Computed values

L21 Au2TiIn; r²SCAN; states at Fermi level with spin-orbit coupling: 0.39 per eV per atom
ZrPdZn2 [P21/m]; r²SCAN; absorption of a small sphere in water (400 to 700 nm): 17 μm²/μm³; absorption of a small sphere in water (700 to 1350 nm): 5.7 μm²/μm³
MgZnGeO4 [P4122], at T = 300 K; r²SCAN; frequency below which heat is carried (50%): 74 cm-1; frequency below which heat is carried (90%): 131 cm-1
NbCoRuGa [F-43m]; r2SCAN + spin-orbit coupling; magnetic anisotropy constant: -0.32 MJ/m³; magnetic anisotropy energy: -0.11 meV per magnetic atom